First-principles data

crystal	symmetry	method	remark	result
Mg₄TeS₂Se	Pmm2	LAK	-	cell volume V 210.0 Å³; number of atoms in the cell 8
CSiO₄	P2₁	PBEsol	-	unit-cell volume (12 atoms) 118.3 Å³
Mg-Zn-In compound Mg₃Zn₂In	P4/mmm	r²SCAN	-	unit cell volume (Z = 1) 115.3 Å³
In₆TeSe₂S₃	Cm	PBE+D3(BJ)	-	cell volume (24 atoms) 691.3 Å³; volume per atom 28.81 Å³
NaN3	C2/m	PET-OMat-S (machine-learned potential)	-	unit cell volume 120.9 Å³; number of formula units Z 2
magnesium zinc selenide (MgZnSe₂)	R3̄m	PET-MAD-S 1.6 (machine-learned potential)	-	conventional cell volume (hexagonal axes) 237.0 Å³; number of atoms in the cell 12
Ga₂₇GeAs₂₆	F4̄3m	r²SCAN	-	cell volume (216 atoms) 4916 Å³
Pd-Mg-Zn compound Pd₉MgZn₂	P3̄m1	r²SCAN	-	conventional cell volume (Z = 1) 176.8 Å³; volume per atom 14.73 Å³
SbOF	R3	PBE+D3	-	volume of the conventional unit cell (hexagonal axes, 27 atoms) 533.8 Å³; volume per atom 19.77 Å³
Zr-In compound Zr₂In	P6₃/mmc	PBEsol	-	cell volume (6 atoms) 129.7 Å³
Ca-Al compound Ca₃Al	P6̄m2	PBEsol	-	volume of the unit cell (4 atoms) 136.3 Å³; volume per atom 34.07 Å³
K2NaY2(AsO4)3	I41/acd	HSE06	-	conventional cell volume (160 atoms) 2304 Å³
Al(TeO₃)F	P2₁/c	r²SCAN	-	unit-cell volume 292.1 Å³; number of atoms in the cell 24; volume per atom 12.17 Å³
cuprite-type argentous oxide	-	PBEsol+D3	-	volume of the unit cell (Z = 2) 104.9 Å³
cobalt manganese antimonide (CoMnSb)	I4̄m2	MACE-MPA-0 (machine-learned potential)	not the ground state	unit cell volume (Z = 2) 100.9 Å³
Sc2NiAs	Amm2	LDA	-	cell volume (8 atoms) 132.9 Å³
SrPdTeO₆	P312	r2SCAN+rVV10	-	cell volume V (9 atoms) 125.1 Å³
orthorhombic indium(II) sulfide	-	PBEsol+D3(BJ)	doubtful: it relaxed to a cell whose proportions differ from the given one's by over 8%	conventional cell volume (Z = 4) 173.5 Å³
platinum telluride (PtTe)	R3̄m	r²SCAN	-	unit-cell volume (hexagonal axes, Z = 6) 295.3 Å³; volume per atom 24.61 Å³
barium manganese molybdenum oxide (Ba₂MnMoO₆)	I4/mmm	MACE-MPA-0 (machine-learned potential)	not the ground state	unit cell volume 289.3 Å³; number of atoms in the cell 20
BaAg₂SiSe₄	I222	PET-OMat-S (machine-learned potential)	-	conventional cell volume (16 atoms) 436.9 Å³
gallium chromium titanium oxide (GaCrTiO₆)	P4₂nm	r2SCAN+U	-	cell volume V 177.7 Å³; number of formula units Z 2; volume per atom 9.870 Å³
niobium vanadium nitride (NbVN)	P31m	PBEsol	-	cell volume V 105.4 Å³; number of formula units Z 3
α-titanium	P6₃/mmc	PET-MAD-S 1.6 (machine-learned potential)	-	unit-cell volume (2 atoms) 34.89 Å³